First-principles data

Task: estimate the r²SCAN, with polar phonons by Feynman's polaron result for BrCu (P4/nmm).
Answer: electron large-polaron effective mass 0.426 m₀

Q: What does r²SCAN+rVV10 give for Zn2AlAsSe2 (Imm2)?
A: The electron large-polaron effective mass is 0.139 m₀, the Fröhlich electron–LO-phonon coupling constant α for the conduction band is 0.30, the large-polaron binding energy Ep (electrons) is 10.3 meV and the mean LO-phonon energy ELO is 34 meV.

Q: What does r²SCAN, with polar phonons by Feynman's polaron give for P2Sr2Zn (Pmmn)?
A: The electron large-polaron effective mass is 0.328 m₀.

Task: estimate the r²SCAN, with polar phonons by Feynman's polaron result for GeO6SrTe (P312).
Answer: electron large-polaron effective mass 0.732 m₀

Task: estimate the r²SCAN, with polar phonons by Feynman's polaron result for CdNa2S2 (P-3m1).
Answer: electron large-polaron effective mass 0.288 m₀

Q: What does r2SCAN give for Be4IBrF6 (C2)?
A: The electron large-polaron effective mass is 0.707 m₀, the Fröhlich electron–LO-phonon coupling constant α for the conduction band is 1.88, the large-polaron binding energy Ep (electrons) is 149.0 meV, the hole Fröhlich coupling constant α is 5.57, the mean LO-phonon energy ELO is 77 meV and the high-frequency dielectric constant ε∞ used in the polaron model is 2.27.

Task: estimate the r²SCAN, with polar phonons by Feynman's polaron result for B2C2Mg (Pnnm).
Answer: electron large-polaron effective mass 0.699 m₀ and large-polaron mass m_pol (holes) 0.948 m₀

Q: What does r²SCAN+rVV10, with polar phonons by Feynman's polaron give for Ba2BeP2 (Ibam)?
A: The electron large-polaron effective mass is 0.397 m₀.

Task: estimate the r²SCAN, with polar phonons by Feynman's polaron result for HfS2 (I41/amd).
Answer: electron large-polaron effective mass 0.298 m₀ and large-polaron mass m_pol (holes) 1.126 m₀

Q: What does r²SCAN, with polar phonons by Feynman's polaron give for Be2GeSe4 (I-4)?
A: The electron large-polaron effective mass is 0.465 m₀.

Q: What does r²SCAN+rVV10, with polar phonons by Feynman's polaron give for Al2CaTe4 (P4/nbm)?
A: The electron large-polaron effective mass is 0.315 m₀ and the large-polaron mass m_pol (holes) is 0.624 m₀.

Q: What does r²SCAN, with polar phonons by Feynman's polaron give for LiRaP (P63/mmc)?
A: The electron large-polaron effective mass is 0.258 m₀.